Experimental results

formula & method & Sommerfeld coefficient [mJ/(mol K²)] \\
\hline
CeBe13 (high-temperature extrapolation, above low-temperature anomaly, around 5 K) & experiment & 58.7 \\